DFT results

Crystal & Space group & Method & Remark & Total magnetic moment [μB/formula unit] \\
\hline
SrMg2Bi2 & P-3m1, trigonal & r²SCAN+rVV10 & - & 0.00 \\
Li3Cu2Al3 & R3m, rhombohedral & r2SCAN & - & 0.00 \\
LaYTe3 & Cmcm, orthorhombic & r²SCAN+rVV10 & - & 0.00 \\
MnBe3Se4 & P-43m, cubic & HSE03 & not the ground state & 5.00 \\
LiV2O4 & P21/m, monoclinic & vdW-DF & another spin order may be lower & 3.00 \\
Ba2ZnO2Br2 & I4/mmm, tetragonal & r2SCAN & - & 0.00 \\
AgBi12Ga11O48 & Cmmm, orthorhombic & HSE06 & the magnetic order is undecided & 2.00 \\
MnFeGe & Pmmn, orthorhombic & r2SCAN & other calculations of this phase find no net moment & 5.48 \\
Mn4FeGe3 & P-31m, trigonal & r2SCAN & - & 15.0 \\
BaIr & R-3m, rhombohedral & PBEsol & doubtful & 0.38 \\
TiFe4Pd & F-43m, cubic & PBEsol & doubtful & 6.82 \\
tetragonal Ba2CuTeO6 & - & PBE & - & 0.00 \\
TaReS4 & P-6m2, hexagonal & PBE+D3(BJ) & - & 0.27 \\
aluminum metaphosphate & P-6c2, hexagonal & r2SCAN & - & 0.00 \\
NaPd2AlO6 & Cm, monoclinic & r²SCAN+rVV10 & - & 0.00 \\
olivine-type CaYGaO4 & - & r2SCAN & - & 0.00 \\
BiIn15Te8Se16 & Cm, monoclinic & HSEsol & - & 0.00 \\
niobium diarsenide & C2/m, monoclinic & r2SCAN & - & 0.00 \\
thallium hexafluorosilicate & P-3m1, trigonal & r2SCAN & - & 0.00 \\
FeNi3Zn3O8 & R-3m & r2SCAN & another spin order may be lower & 2.00 \\
Bi2ScGaO6 & Cm, monoclinic & vdW-DF3-opt2 & - & 0.00 \\
NaVF5 & Pnma, orthorhombic & PBE+U & another spin order may be lower & 1.00 \\
Ca2Cu2Te3 & C2/m, monoclinic & r2SCAN & - & 0.00 \\
Li2CoGaO4 & P63mc, hexagonal & r²SCAN+U & - & 0.00 \\